Calculations on Ti2P [Pnma] with DFT (r2SCAN) yield an average interband ε₂ between 800 and 2500 nm of 36.

With DFT (r2SCAN), we obtain for the (111) surface plane of cubic Cr$_{3}$Al intermetallic [Pm-3n] (terminated by half a plane of Al over 3 Cr) an outward relaxation of surface Al atoms relative to the slab center of -0.12 angstrom.